Simulation summary

hybrid DFT (HSE06) run on CrSrSb in P4/nmm finished: calculated band gap = 0.57 eV
hybrid DFT (HSE06) run on K3BiSe3 in P213 finished: calculated least direct gap = 2.87 eV